Simulation summary

We ran r²SCAN on Pb on amorphous HfSiO4 (remark: a learned potential made the glass) and found that its vacuum WF of the gate electrode with the dielectric removed is 3.856 eV and its unrelaxed work of adhesion is 0.161 J/m2. When the a-Al2O3/largely disordered AlIr interface, with 4.5 interfacial O atoms per nm² is calculated with r²SCAN (remark: a learned potential made the glass), the vacuum WF of the gate electrode with the dielectric removed is 4.990 eV. When LuW on amorphous ZrO2 is calculated with r²SCAN (remark: a learned potential made the glass), the vacuum WF of the gate electrode with the dielectric removed is 3.11 eV and the unrelaxed work of adhesion is 4.15 J/m2. We ran r²SCAN on the a-HfO2/ZnSi interface (remark: a learned potential made the glass) and found that its vacuum WF of the gate electrode with the dielectric removed is 4.383 eV and its unrelaxed work of adhesion is 1.406 J/m2. We ran r²SCAN on HfRu on amorphous HfSiO4 (remark: a learned potential made the glass) and found that its vacuum WF of the gate electrode with the dielectric removed is 3.49 eV and its unrelaxed work of adhesion is 2.57 J/m2. We ran r²SCAN on the a-ZrO2/largely disordered CrHf interface (remark: a learned potential made the glass) and found that its vacuum WF of the gate electrode with the dielectric removed is 3.704 eV and its unrelaxed work of adhesion is 4.974 J/m2. When largely disordered Sr3Rh on amorphous HfO2 with 7 O/nm² between them is calculated with r²SCAN (remark: a learned potential made the glass), the vacuum WF of the gate electrode with the dielectric removed is 2.876 eV.